First-principles data

the Zr-Ti-Ag compound ZrTiAg [P4/nmm, tetragonal] was studied in r²SCAN, where its conventional cell volume (6 atoms) equals 114.3 Å³.